Computed values

Within DFT (r2SCAN), ScRhPdCu (Pmmm) is found to have a Bader partial charge averaged over Sc sites of 1.60 e, a Bader partial charge averaged over Rh sites of -0.80 e, a Bader partial charge averaged over Pd sites of -0.71 e and a Bader partial charge averaged over Cu sites of -0.09 e.

Within DFT (r2SCAN), Cs2PtU3O12 (R-3m, No. 166) is found to have a calculated band gap of 1.5 eV.